Simulation summary

LaLuS3 (lanthanum lutetium sulfide) (Cmcm, orthorhombic) / r2SCAN / energy above hull: 0.0 meV/atom / cohesive energy: 5.87 eV/atom / density: 5.76 g/cm³
In3Te4 (indium telluride) (P-3m1, trigonal) / r2SCAN+rVV10 / exfoliation energy: 16.3 meV/Å²
Na2Ga2S3 (sodium gallium sulfide) (C2/m, monoclinic), (021) slab / r2SCAN+rVV10 / surface energy: 0.59 J/m²
AuInZrTe3 (P21/m) / r2SCAN+rVV10 shifted to the HSE06 gap / refractive index at long wavelengths: 4.45 / electronic permittivity: 19.8 / refractive index at 589 nm: 4.10 / birefringence at long wavelengths: 0.689 / birefringence at 589 nm: 0.522 / onset of direct absorption at 1 per μm: 0.43 eV
BaZr(AsO4)2 (C2/m, monoclinic), (201) slab / r2SCAN+rVV10 / surface ionization energy: 6.82 eV
CsZnCoH6 (cesium zinc cobalt hydride) (P312, trigonal) / HSE06+BSE / energy of the lowest bright exciton: 2.767 eV
TiRuIrPt (Pmmm) / r2SCAN / formation energy: -0.69 eV per atom
ordered HfZr0.25Ti0.75O (Cm, monoclinic) / r2SCAN / mean distance from Ti to its 3 nearest neighbours: 2.224 Å / mean distance from Zr to its 3 nearest neighbours: 2.311 Å
AgFe3(SO4)2(OH)6 (R-3m) / r2SCAN+U / rms displacement at 298 K (S, c): 0.069 Å / rms displacement at 298 K (S, perpendicular to c): 0.087 Å / rms displacement at 298 K (O, c): 0.105 Å / rms displacement at 298 K (O, perpendicular to c): 0.107 Å
intermetallic ScZrIr6 (P4/mmm, tetragonal) / r2SCAN / bulk modulus: 276 GPa
intermetallic CoNi4Rh4 (I4/mmm, tetragonal) / r2SCAN / mean Bader basin volume (Co): 10.3 Å³ / mean Bader basin volume (Ni): 10.6 Å³ / mean Bader basin volume (Rh): 14.3 Å³
intermetallic ZnInAl (P2_1/m, monoclinic) / r2SCAN / mean Bader basin volume (Zn): 19.9 Å³ / mean Bader basin volume (In): 26.0 Å³ / mean Bader basin volume (Al): 14.1 Å³
Eu5Ru2O12 (europium ruthenium oxide) (C2/m, monoclinic) / r2SCAN / electron density of states mass: 19 m_e / effective density of conduction states at 300 K: 2.1e+21 per cm³ / distance to the next conduction band of its spin: 0.00 eV / hole mass: 4.2 m_e / hole density of states mass: 6.4 m_e / effective density of valence states at 300 K: 4.1e+20 per cm³
AgCu2AsSe4 (Pmn21) / r2SCAN / lowest optical phonon at the zone centre (negative if imaginary): 32.37 cm⁻¹
MoS2 (molybdenum disulphide) (P6_3/mmc, hexagonal), free carriers (electrons) / r2SCAN + spin-orbit coupling / Seebeck coefficient at 300 K (doping 1e+18 per cm³): -613 μV/K / Seebeck coefficient at 300 K (doping 1e+19 per cm³): -415 μV/K / Seebeck coefficient at 300 K (doping 1e+20 per cm³): -221 μV/K / Seebeck coefficient at 300 K (doping 1e+21 per cm³): -83 μV/K
SrLaNi2As2 (P-3m1) / r2SCAN / interband ε2 (3 eV): 7.6 / interband ε2 (5 eV): 6.2
NbMoSe3Te (P3m1, trigonal) / rev-vdW-DF2 / lowest optical phonon at the zone centre (negative if imaginary): 21.82 cm⁻¹
Ca6Co3RhO12 (calcium cobalt rhodium oxide) (P-1, triclinic) / r2SCAN+U / elastic constant (C45): 15.8 GPa / elastic constant (C46): 18.8 GPa / elastic constant (C56): 17.0 GPa
Nb3O5 (niobium oxide) (Cc, monoclinic), (112) slab, 5 O termination above 6 Nb / r2SCAN / work function: 4.17 eV
Cr2VS4 (chromium vanadium sulfide) (Pbam, orthorhombic) / r2SCAN / mean Bader basin volume (Cr): 9.6 Å³ / mean Bader basin volume (V): 10.0 Å³ / mean Bader basin volume (S): 22.3 Å³
intermetallic Ti2MnCo3 (Cmmm, orthorhombic) / r2SCAN / states at the Fermi level per eV per atom of its element (Ti 3d): 0.40 / states at the Fermi level per eV per atom of its element (Mn 3d): 0.14 / states at the Fermi level per eV per atom of its element (Co 3d): 0.12
Y4Ru2Zn2BC (P4/mmm), 1 + 1 superlattice / HSE06 (remark: doubtful: it includes the strain energy of another functional's geometry) / formation energy: -0.44 eV per atom
Zr7In3N2 (zirconium indium nitride) (Cmmm, orthorhombic) / r2SCAN / wavelength (dip in reflectance): 720 nm / reflectance (dip in reflectance): 49 %
matlockite-type barium chloride fluoride, absolute temperature 300 K / r2SCAN / lattice thermal conductivity: 2.9 W/(m K) / isotopically pure lattice thermal conductivity: 2.9 W/(m K) / lattice thermal conductivity in 100 nm grains: 2.3 W/(m K) / lattice thermal diffusivity: 1.7 mm²/s / isochoric heat capacity: 1.68 MJ/(m³ K) / heat capacity weighted anharmonic linewidth percent of frequency: 2.5